Simulation summary

When Y5ZrIr6 (Cmmm) is calculated with DFT-r2SCAN, the real part of the dielectric function at 633 nm is -7.0 and the imaginary part of the dielectric constant at a wavelength of 633 nm is 12.

We ran DFT-r2SCAN on intermetallic Y2NiPt3In2 (No. 156) (remark: metallic, and in good metals electrons carry most of the heat) and found that its ratio of bulk modulus to shear modulus is 3.22, its P-wave velocity V_P is 4.00 km s⁻¹, its transverse elastic wave velocity v_t is 1.88 km s⁻¹, its Debye sound velocity v_D is 2.11 km s⁻¹, its Debye temp. is 233 K and its κ_min is 0.59 W/mK.